Calculated properties

| formula | space group | theory | result |
|---|---|---|---|
| LiNbO3-type NiO$_{3}$Ti | - | SevenNet-l3i5 (machine-learned potential) | unit cell volume (hexagonal axes, 30 atoms) 311.7 Å³ |
| Sc2GaAlO6 | R3 | DFT (LDA) | volume of the unit cell (hexagonal axes) 302.7 Å³; number of formula units Z 3; volume per atom 10.09 Å³ |
| Al$_{4}$P$_{2}$S$_{3}$ | P$\bar{6}$m2, #187 | DFT (PBE) | cell volume V (9 atoms) 171.5 Å³ |
| Mg4Ag2Au4InHg | P2/m | DFT (r2SCAN) | cell volume V 219.6 Å³; number of atoms in the cell 12; volume per atom 18.30 Å³ |